NaH (F-43m) was studied in PBE, where its D_calc equals 1.12 g/cc and its atomization energy per atom equals 1.82 eV atom⁻¹. Measurements on NaH (Fm-3m) find a cohesive energy of 91.7 kcal/mol. Measurements on NaH (rock salt, Fm-3m) find a density of 1.36 g/cm³ (X-ray density).
Within PBEsol, rock-salt TiN (Fm-3m) (at 7.5 GPa) (remark: without LO-TO splitting) is found to have a top zone-centre optical mode of 563 1/cm.
InAl2PAs2 (I-4m2) was studied in PBEsol, where its min. optical phonon freq. at Γ (imag. as negative) equals 62.61 1/cm.
Within r²SCAN+U+rVV10, Fe2SnBr8 (C2/m) is found to have a D_calc of 3.99 g/cc and an energy relative to the most stable decomposition products of 137 meV atom⁻¹.
Within r2SCAN, Cu3Ge (Cmmm) is found to have a cell volume per atom of 13 Å³ per atom.
B2AsSb (R3m) (+0.75% uniaxial strain along [0001]) was studied in RPBE, where its hole effective mass mh* harmonically averaged over directions equals 0.218 m₀, its ΔE vs. the undeformed cell equals 0.713 meV atom⁻¹ and its uniaxial normal stress (compression negative) equals 1.874 GPa.
Cs2Nb3Sn5Br (P-3m1) was studied in r2SCAN, where its net transport spin polarization along the majority-spin direction equals 3 %, its minimum plasma frequency over all directions equals 0.05 eV, its max. eigenvalue of the ωp tensor equals 3.68 eV, its resistivity × mean free path (ρλ) equals 34.5 10⁻¹⁶ Ω m², its minimum ρλ over the transport axes equals 23.0 10⁻¹⁶ Ω m² and its root-mean-square band velocity at EF equals 6.07 10⁵ m/s.
Within an optimally tuned hybrid with spin-orbit coupling, KAuH2 (I4/mcm) is found to have a calculated Eg of 1.6 eV.